Simulation summary

| crystal | functional | remark | electron barrier [eV] | hole barrier [eV] |
|---|---|---|---|---|
| Bi in contact with InP (110) | r2SCAN with HSE06 band edges | this method failed a lab check: a barrier's change between two contacts on one III–V crystal; this method failed a lab check: a barrier's change between two nitrides or other such compounds on Si or Ge | 0.47 | 0.86 |
| film of LaGa₂ (0001) on CaP (10-10) | r2SCAN+rVV10 with HSE06 band edges | this method failed a lab check: a barrier's change between two metals on one substrate | 0.408 | 0.619 |